| crystal | symmetry | theory | result |
|---|---|---|---|
| La₂MnNiGe₄ (lanthanum manganese nickel germanide) | No. 38 | r²SCAN | EFG Vzz (Mn) 1.83 ×10²¹ V/m²; ηQ(Mn) 0.89; magnitude of the Mn quadrupole coupling constant 14.6 MHz; highest nuclear quadrupole resonance frequency of manganese 3.94 MHz; EFG Vzz (Ni) -1.36 ×10²¹ V/m²; ηQ(Ni) 0.77 |
| IrSnP (iridium tin phosphide) | No. 14 | r²SCAN | EFG Vzz (Sn) 16.8 ×10²¹ V/m²; ηQ(Sn) 0.24; EFG Vzz (P) -3.76 ×10²¹ V/m²; ηQ(P) 0.45 |
| Zr2CoRu | P4/mmm | r²SCAN | EFG Vzz (Zr) 2.76 ×10²¹ V/m²; ηQ(Zr) 1; magnitude of the Zr quadrupole coupling constant 11.8 MHz; highest nuclear quadrupole resonance frequency of zirconium 3.11 MHz; EFG Vzz (Co) -0.38 ×10²¹ V/m²; ηQ(Co) 0.00 |
| Na₃Tl₃MnI₈ (sodium thallium manganese iodide) | No. 166 | r2SCAN+U+rVV10 | EFG Vzz (Mn) 0.124 ×10²¹ V/m²; ηQ(Mn) 0.00; magnitude of the Mn quadrupole coupling constant 0.992 MHz; highest nuclear quadrupole resonance frequency of manganese 0.298 MHz |